Simulation summary

DFT (r2SCAN) run on Cu₂MoO₅ (C2/m) finished: hull distance = 31 meV per atom, cohesive energy (E_coh) = 4.85 eV atom⁻¹, mass density = 4.72 g/cm^3
r2SCAN+rVV10 run on TlAgCeBr₆ (P-31c) finished: hull distance = 41 meV per atom, cohesive energy (E_coh) = 3.36 eV atom⁻¹, mass density = 4.96 g/cm^3, ΔHf (incl. SOC) = -1.252 eV atom⁻¹
r2SCAN+U run on K₂ZnMnF₆ (Fm-3m) finished: hull distance = 1 meV per atom, mass density = 3.71 g/cm^3
DFT (r2SCAN) run on yttrium metaborate (Ibam) finished: hull distance = 0.0 meV per atom, cohesive energy (E_coh) = 6.94 eV atom⁻¹, mass density = 3.69 g/cm^3
r2SCAN+rVV10 run on K₂Cu₂ThTe₄ (C2/m) finished: hull distance = 7 meV per atom, cohesive energy (E_coh) = 3.94 eV atom⁻¹, mass density = 5.74 g/cm^3, ΔHf (incl. SOC) = -0.997 eV atom⁻¹
r2SCAN+rVV10 run on C₃₂H₂₀Cl₄F₆N₄NiS₂ (P-1) finished: hull distance = 405 meV per atom, cohesive energy (E_coh) = 4.99 eV atom⁻¹, mass density = 1.70 g/cm^3
DFT (r2SCAN) run on Zr₃SiO₈ (I-42m) finished: hull distance = 47 meV per atom, cohesive energy (E_coh) = 7.24 eV atom⁻¹, mass density = 5.53 g/cm^3
r2SCAN+U run on Ni₂InSbO₆ (R3) finished: hull distance = 3 meV per atom, mass density = 6.73 g/cm^3, ΔHf (incl. SOC) = -1.579 eV atom⁻¹
r2SCAN+rVV10 run on Cs₃Ba₂USe₆ (C2/m) finished: hull distance = 0.0 meV per atom, cohesive energy (E_coh) = 4.24 eV atom⁻¹, mass density = 5.14 g/cm^3, ΔHf (incl. SOC) = -1.834 eV atom⁻¹
r2SCAN+rVV10 run on FrCuMgSe₂ (Cmme) finished: hull distance = 1 meV per atom, mass density = 5.39 g/cm^3, ΔHf (incl. SOC) = -1.084 eV atom⁻¹
DFT (r2SCAN) run on Y₄N₂S₃ (C2/m) finished: hull distance = 0.0 meV per atom, cohesive energy (E_coh) = 6.12 eV atom⁻¹, mass density = 4.17 g/cm^3
r2SCAN+rVV10 run on C11H20N2O2 (Pc) finished: hull distance = 75 meV per atom, cohesive energy (E_coh) = 4.48 eV atom⁻¹, mass density = 1.19 g/cm^3
r2SCAN+rVV10 run on C12H28O4P2Se4 (P-1) finished: hull distance = 81 meV per atom, cohesive energy (E_coh) = 4.09 eV atom⁻¹, mass density = 1.92 g/cm^3
DFT (r2SCAN) run on AcIrH₄ (C2/c) finished: hull distance = 0.0 meV per atom, cohesive energy (E_coh) = 4.00 eV atom⁻¹, mass density = 9.65 g/cm^3, ΔHf (incl. SOC) = -0.655 eV atom⁻¹
DFT (r2SCAN) run on LiSrC3O3N3 (C2/c) finished: hull distance = 0.0 meV per atom, cohesive energy (E_coh) = 5.77 eV atom⁻¹, mass density = 3.05 g/cm^3
DFT (r2SCAN) run on Cu₂HgO (I4₁/amd) finished: hull distance = 45 meV per atom, cohesive energy (E_coh) = 3.11 eV atom⁻¹, mass density = 8.16 g/cm^3, ΔHf (incl. SOC) = -0.332 eV atom⁻¹
DFT (r2SCAN) run on potassium lutetium double phosphate (P2₁/m) finished: hull distance = 0.0 meV per atom, cohesive energy (E_coh) = 5.40 eV atom⁻¹, mass density = 4.19 g/cm^3
DFT (r2SCAN) run on Na₃Mg₂IrO₆ (C2/m) finished: hull distance = 1 meV per atom, cohesive energy (E_coh) = 4.53 eV atom⁻¹, mass density = 5.25 g/cm^3, ΔHf (incl. SOC) = -1.976 eV atom⁻¹
r2SCAN+rVV10 run on Cs2PuBr2Cl4 (I4/mmm) finished: hull distance = 28 meV per atom, cohesive energy (E_coh) = 3.67 eV atom⁻¹, mass density = 4.48 g/cm^3, ΔHf (incl. SOC) = -2.186 eV atom⁻¹
DFT (r2SCAN) run on CaCu₂F₈ (I422) finished: hull distance = 75 meV per atom, cohesive energy (E_coh) = 3.83 eV atom⁻¹, mass density = 3.66 g/cm^3
r2SCAN+rVV10 run on Ra₃Ti₂S₇ (I4/mmm) finished: hull distance = 42 meV per atom, cohesive energy (E_coh) = 5.03 eV atom⁻¹, mass density = 5.55 g/cm^3, ΔHf (incl. SOC) = -1.997 eV atom⁻¹
r2SCAN+U run on Lu₂Cu(SO₄)₂(TeO₃)₂ (P-1) finished: hull distance = 0.0 meV per atom, mass density = 5.38 g/cm^3, ΔHf (incl. SOC) = -2.055 eV atom⁻¹
DFT (r2SCAN) run on Cu₂BeSiS₄ (I-42m) finished: hull distance = 35 meV per atom, cohesive energy (E_coh) = 4.21 eV atom⁻¹, mass density = 3.66 g/cm^3
r2SCAN+rVV10 run on C₂₁H₂₄O₈S₂ (P1) finished: hull distance = 245 meV per atom, cohesive energy (E_coh) = 4.76 eV atom⁻¹, mass density = 1.49 g/cm^3
r2SCAN+U run on La₃PuO₆ (R-3) finished: hull distance = 16 meV per atom, mass density = 6.94 g/cm^3
DFT (r2SCAN) run on cesium periodate (Pnma) finished: hull distance = 108 meV per atom, cohesive energy (E_coh) = 2.96 eV atom⁻¹, mass density = 4.22 g/cm^3, ΔHf (incl. SOC) = -0.734 eV atom⁻¹; vs experimental value: density 4.259 g/cm³ (288 K)
r2SCAN+rVV10 run on barium thiosilicate (Ama2) finished: hull distance = 71 meV per atom, cohesive energy (E_coh) = 4.93 eV atom⁻¹, mass density = 3.65 g/cm^3; vs experimental value: Ba2SiS4 (orthorhombic, Pnma): density 3.93 g/cm³ (X-ray density)
DFT (r2SCAN) run on Ca₃P₂S₈ (P-3m1) finished: hull distance = 125 meV per atom, cohesive energy (E_coh) = 4.03 eV atom⁻¹, mass density = 2.51 g/cm^3
DFT (r2SCAN) run on Ba₃Sr₂Ca₄Mg₃Si₆O₂₄ (P3) finished: hull distance = 5 meV per atom, cohesive energy (E_coh) = 6.10 eV atom⁻¹, mass density = 4.29 g/cm^3
r2SCAN+rVV10 run on AgCuRe2O8 (C2/m) finished: hull distance = 94 meV per atom, cohesive energy (E_coh) = 5.20 eV atom⁻¹, mass density = 6.10 g/cm^3, ΔHf (incl. SOC) = -1.343 eV atom⁻¹
r2SCAN+rVV10 run on Na3TbEr2Te6 (C2/m) (remark: 4f levels left out) finished: hull distance = 0.0 meV per atom, mass density = 5.98 g/cm^3, ΔHf (incl. SOC) = -1.545 eV atom⁻¹
r2SCAN+rVV10 run on CaGd₂Te₄ (P2/m) finished: hull distance = 20 meV per atom, cohesive energy (E_coh) = 4.68 eV atom⁻¹, mass density = 5.91 g/cm^3, ΔHf (incl. SOC) = -1.700 eV atom⁻¹